First-principles data

MgCdZn2S4 (space group I-42m, tetragonal), at 300 K; r2SCAN; intragrain lattice thermal conductivity along a for a grain size of 100 nm 4.5 W m-1 K-1; b-axis κph within one 100 nm crystallite 4.5 W m-1 K-1; intragranular κ_lat along the c axis (grain size 100 nm) 3.6 W m-1 K-1
PuCdBiSb (space group Pmmm, orthorhombic); r2SCAN+rVV10; volume per atom 25.9 Å^3/atom
YbSb2O4I (space group P4/mmm); r2SCAN; C44 21.38 GPa; ν_VRH 0.244; longitudinal wave velocity of the polycrystalline aggregate 3.776 km/s; transverse elastic wave velocity in the polycrystal 2.196 km/s; Debye temperature derived from elastic moduli 284.5 K
MgZrGa (space group I4/mmm, tetragonal); r2SCAN; unscreened Drude plasma frequency ħω_p 3.99 eV; lowest of the three principal unscreened plasma energies 2.36 eV; lowest bulk plasmon energy 14.87 eV; percentage of solar radiation absorbed by an opaque slab 46 %; visible transmittance T_vis at a film thickness of 10 nm 25 %; spectral width of the indefinite-permittivity range 0.00 eV
FeSi3P5 (space group P1, triclinic); r2SCAN+rVV10; theoretical minimum direct band gap 0.91 eV
KAuF6 (space group R-3m), holes; r2SCAN+SOC (remark: The holes are so heavy that they may hop rather than move in bands, which the calculation assumes); thermopower S with 1e+18 carriers/cm³ at 600 K 839 uV/K; thermopower S with 1e+19 carriers/cm³ at 600 K 641 uV/K; thermopower S with 1e+20 carriers/cm³ at 600 K 442 uV/K; thermopower S with 1e+21 carriers/cm³ at 600 K 239 uV/K
Ba4GaFeSe2 (space group Pm, monoclinic); SevenNet-l3i5 (machine-learned potential) (remark: doubtful: it relaxed to a cell whose proportions differ from the given one's by over 8%); volume per atom 41.0 Å^3/atom
ScIn3Se6 (space group R-3m, rhombohedral); r2SCAN+rVV10; volume per atom 24.9 Å^3/atom
SrAu2S2 (space group I41/amd, tetragonal), V(Au); r2SCAN+rVV10 with HSE06 band edges; (+/−) level relative to the valence band maximum 0.44 eV; (+/−) level's depth below the conduction band minimum 1.99 eV
Ca2TeCl2 (space group P-3m1, trigonal); LDA; formation energy -2.44 eV/atom
Cs2AgYCl6 (space group Fm-3m, cubic); r2SCAN+rVV10; DOS effective mass md* of the conduction band 2.2 m_0; effective conduction band density of states (300 K) 8.2e+19 cm^-3; spacing of the two lowest CBs 0.00 eV; valence-band hole effective mass 1.2 m_0; hole density-of-states effective mass 9.2 m_0; valence band effective density of states Nv at 300 K 7e+20 cm^-3
BaCu2GaS4 (space group I-42m, tetragonal), (100) surface plane, 15.8 Å film; r2SCAN+D3(BJ)-ATM+SOC (remark: doubtful: the cell's symmetry or starting geometry may have kept it from a lower structure); vacuum work function 5.35 eV